Pd2Te2SeS (Pm) | MS1 | unit cell volume 127.1 Å³ | number of formula units Z 1
LaLiMgPd2 (F222) | LDA | cell volume (Z = 4) 383.9 Å³
diamond-cubic Ge (Fd-3m) | PBEsol | conventional cell volume 182.7 Å³ | number of atoms in the cell 8 | volume per atom 22.84 Å³
ClF3H2Na6 (Cm) | SevenNet-0 (machine-learned potential) | unit cell volume (24 atoms) 364.6 Å³
Ba2Sc2Cu2TeSe5 (Amm2) | r2SCAN | volume of the unit cell 608.6 Å³ | number of formula units Z 2
Ga2MgSn2 (P4/mbm) | r2SCAN | cell volume (Z = 2) 224.7 Å³ | volume per atom 22.47 Å³
Cd3S4Zn (Cm) | MACE-MPA-0 (machine-learned potential) | cell volume V 394.1 Å³ | number of atoms in the cell 16
Y2LiSb4 (P-4m2) | optB88-vdW | conventional cell volume 184.8 Å³ | number of formula units Z 1
ScInP2S6 (P21) | HSE06+D3 | volume of the conventional unit cell 416.6 Å³ | number of formula units Z 2
Li4O4Ti (Cmcm) | rigid-ion Morse (force field) | unit cell volume 364.7 Å³ | number of formula units Z 4
CdS5Zn4 (P6_3mc) | r2SCAN | volume of the unit cell 413.2 Å³ | number of formula units Z 2 | volume per atom 20.66 Å³
Cu2O4Sn (Fd-3m) | r2SCAN | unit cell volume (Z = 8) 632.5 Å³
CCaLa3 (R-3m) | r2SCAN+rVV10 | unit cell volume (hexagonal axes, Z = 6) 951.9 Å³
GaInLi2Te4 (I-4) | PET-OMat-S (machine-learned potential) | conventional cell volume 519.7 Å³ | number of formula units Z 2 | volume per atom 32.48 Å³
Hf3O12Pb4Ti (Pc) | r2SCAN | unit cell volume 558.4 Å³ | number of formula units Z 2
ferruccite (BF4Na) (Cmcm) | PBE0 | unit-cell volume (Z = 4) 295.7 Å³